First-principles data

Calculations on amorphous Ag0.1Ge0.23Sb0.11Te0.56 with r2SCAN+rVV10 (remark: a learned potential made the glass) yield a mass per unit volume of 5.939 g/cm3, a Young's modulus of 25.652 GPa, an average number of nearest neighbors per atom of 3.263, an average bond length of 2.798 Å and a formation energy per atom of 0.040 eV atom⁻¹.
With r2SCAN+rVV10, we obtain for Cs3Np2PaTe6 [C2/m] a Pa spin moment magnitude (with SOC) of 1.30 μ_B, a Np spin moment magnitude (with SOC) of 3.77 μ_B and a total spin magnetic moment with spin-orbit coupling of 9.68 μB per formula unit.